First-principles data

Compound  Space group  Case  Functional  Result
Mn4RbAsSe3  Amm2, #38  transition: Néel  r2SCAN linear response  Curie-Weiss temperature from linear response -2335 K; spin-wave bandwidth (linear response) 153 meV; spin-wave velocity v_sw from linear-response theory 41.8 km s⁻¹
Tc2OsCrSr4O12  P4/m, #83  transition: Curie  r2SCAN linear response  Curie-Weiss temperature from linear response -869 K; spin-wave bandwidth (linear response) 239 meV
Sc2Mn3Rh intermetallic  R-3m, #166  transition: Curie  PBE linear response  Curie-Weiss temperature from linear response -818 K
vanadium rhenium chloride VReCl6  R3, #146  transition: Néel  r2SCAN linear response  Curie-Weiss temperature from linear response -532 K; spin-wave bandwidth (linear response) 106 meV; spin-wave velocity v_sw from linear-response theory 37.7 km s⁻¹